Simulation summary

r2SCAN+U gives calcite-type VBO3 (for T = 300 K) a percentage ratio of third-order to harmonic forces under classical thermal sampling of 12, a Γ_4ph as a percentage of Γ_total for heat-carrying phonons of 3 and a tunnelling contribution as a percentage of thermal conductivity of 1. r2SCAN+U predicts that LiSrFeF6 [P21/c] (at 300 K) has a percentage ratio of third-order to harmonic forces under classical thermal sampling of 21, a Γ_4ph as a percentage of Γ_total for heat-carrying phonons of 11 and a tunnelling contribution as a percentage of thermal conductivity of 35. r2SCAN gives Ca3GaAs3 [Pnma] (for T = 600 K) a percentage ratio of third-order to harmonic forces under classical thermal sampling of 28, a Γ_4ph as a percentage of Γ_total for heat-carrying phonons of 11 and a tunnelling contribution as a percentage of thermal conductivity of 27. r2SCAN predicts that CuAuSe2S2 [P21/m] (at 600 K) has a percentage ratio of third-order to harmonic forces under classical thermal sampling of 27, a Γ_4ph as a percentage of Γ_total for heat-carrying phonons of 14 and a tunnelling contribution as a percentage of thermal conductivity of 7. r2SCAN gives Sr2Cu2S3 [C2/m] (at 300 K) a percentage ratio of third-order to harmonic forces under classical thermal sampling of 24, a Γ_4ph as a percentage of Γ_total for heat-carrying phonons of 14 and a tunnelling contribution as a percentage of thermal conductivity of 4. r2SCAN gives CaTiTeO6 [P312] (at 600 K) a percentage ratio of third-order to harmonic forces under classical thermal sampling of 20, a Γ_4ph as a percentage of Γ_total for heat-carrying phonons of 8 and a tunnelling contribution as a percentage of thermal conductivity of 12. r2SCAN predicts that Ca3PbH2 [Cmcm] (for T = 300 K) has a percentage ratio of third-order to harmonic forces under classical thermal sampling of 20, a Γ_4ph as a percentage of Γ_total for heat-carrying phonons of 9 and a tunnelling contribution as a percentage of thermal conductivity of 7. r2SCAN gives CuNb2O6 [Pbcn] (at 300 K) a percentage ratio of third-order to harmonic forces under classical thermal sampling of 15, a Γ_4ph as a percentage of Γ_total for heat-carrying phonons of 7 and a tunnelling contribution as a percentage of thermal conductivity of 14.